Calculated properties

vdW-DF3-opt1 gives dicalcium silicate (Ca2SiO4) (#55) a unit cell volume of 154.2 Å³ and a number of atoms in the cell of 14.
r2SCAN predicts that WMo (P4/nmm) has a unit-cell volume of 63.10 Å³ and a number of atoms in the cell of 4.